{"compound": "La3AgGeS7", "space_group": "P63", "method": "r²SCAN", "mean electron mass [electron masses]": 1.20}
{"compound": "cubic Sr2P7I", "space_group": "P2_13, #198", "method": "HSE06", "calculated band gap [eV]": 2.8}
{"compound": "trigonal Ir2CoPtSi2", "space_group": "P3m1, #156", "method": "PET-OMat-S (machine-learned potential)", "remark": "without LO-TO splitting", "top optical phonon [cm⁻¹]": 359}
{"compound": "cubic Rb4SrNp3O12", "space_group": "Im-3m, #229", "method": "r²SCAN", "energy above hull [meV/atom]": 0.0, "cohesive energy [eV/atom]": 5.49, "density [g/cm³]": 6.70, "formation energy with spin-orbit coupling [eV/atom]": -2.924}
{"compound": "orthorhombic Sc6Rh2Zn", "space_group": "Immm, #71", "method": "r²SCAN", "states at the Fermi level [per eV per atom]": 0.97}
{"compound": "tetragonal Ti3WIr2", "space_group": "P4/mmm, #123", "method": "r²SCAN", "width of hyperbolic range [eV]": 0.00, "mean interband ε2 from 800 to 2500 nm": 46}
{"compound": "PtS", "space_group": "P42/mmc", "lab value": "band gap = 0.64 eV (thermal gap)", "method": "HSE06+D3", "calculated band gap [eV]": 1.7}
{"compound": "cubic LiLu2Ir", "space_group": "Fm-3m, #225", "method": "r²SCAN", "energy of formation [eV per atom]": -0.7}
{"compound": "CeGdH2Br4", "space_group": "P-6m2", "method": "r²SCAN+rVV10", "energy of formation [eV per atom]": -1.7}
{"compound": "triclinic V2Co2Ni5", "space_group": "P-1, #2", "method": "r²SCAN", "nearest neighbours (V–Co) [Å]": 2.42, "nearest neighbours (Co–Ni) [Å]": 2.45, "nearest neighbours (V–Ni) [Å]": 2.45}
{"compound": "YMg5Pd", "space_group": "Cmcm", "method": "r²SCAN", "remark": "metallic, and in good metals electrons carry most of the heat", "bulk over shear modulus": 2.25, "longitudinal sound speed [km/s]": 4.95, "transverse sound speed [km/s]": 2.61, "mean sound speed [km/s]": 2.92, "Debye temperature [K]": 310, "minimum lattice thermal conductivity [W/(m K)]": 0.72}
{"compound": "monoclinic K3VO2(SO4)2", "space_group": "P2_1, #4", "method": "r²SCAN", "bulk over shear modulus": 1.86, "longitudinal sound speed [km/s]": 4.00, "transverse sound speed [km/s]": 2.24, "mean sound speed [km/s]": 2.49, "Debye temperature [K]": 293, "minimum lattice thermal conductivity [W/(m K)]": 0.74}
{"compound": "MgZr2C", "space_group": "R-3m", "method": "HSEsol", "volume [Å³ per atom]": 18}
{"compound": "orthorhombic PuIBrCl", "space_group": "Imm2, #44", "method": "r²SCAN+rVV10", "sizes of spin moments (with spin-orbit coupling, Pu) [μB]": 4.57, "net spin moment (with spin-orbit coupling) [μB per formula unit]": 4.85}
{"compound": "rhombohedral LaInS2", "space_group": "R3m, #160", "method": "r²SCAN+rVV10", "mean electron mass [electron masses]": 1.50}
{"compound": "Hf3TiS4Se4", "space_group": "Cm", "system": "sheet, 2 layers", "method": "rVV10", "surface ionization energy [eV]": 5.8}